According to HSE06, K2CoBr6 (R-3m, No. 166) has a calculated single-spin-channel band gap of 2.47 eV.
According to HSE06, Cu3MnS4 (I-42m, No. 121) has a calculated single-spin-channel band gap of 3.49 eV.
According to HSE06, In6SbO12 (R-3, No. 148) has a calculated single-spin-channel band gap of 3.15 eV.
According to HSE06, NaPu4Br10 (I4/m, No. 87) has a calculated single-spin-channel band gap of 5.40 eV.
At the HSE06 level, Ag3ThI2Cl6 (C2/m, No. 12) shows a calculated single-spin-channel band gap of 3.75 eV.
At the HSE06 level, Mn3O5F (Pmn21, No. 31) shows a calculated single-spin-channel band gap of 3.54 eV.
At the HSE06 level, PbEuCu2F8 (I422, No. 97) shows a calculated single-spin-channel band gap of 6.21 eV.
At the HSE06 level, RbK3(O2)3 (R-3c, No. 167) shows a calculated single-spin-channel band gap of 4.73 eV.
At the HSE06 level, ScCr2Te4 (C2/m) shows a calculated single-spin-channel band gap of 0.90 eV.
According to HSE06, LiPb2OsO6 (P21/c, No. 14) has a calculated single-spin-channel band gap of 0.88 eV.